[DFT-r2SCAN] NiCo₂MoSi₅ in Cm, +1% strain along [001], no Poisson relaxation: calculated electronic band gap = 0.0 eV